Calculated properties

wurtzite GaN (space group P63mc) was studied in vdW-DF2, where its unit cell volume (Z = 2) equals 49.88 Å³.
TiV2N3 (space group Immm) was studied in r2SCAN meta-GGA, where its cell volume equals 110.3 Å³ and its number of formula units Z equals 2.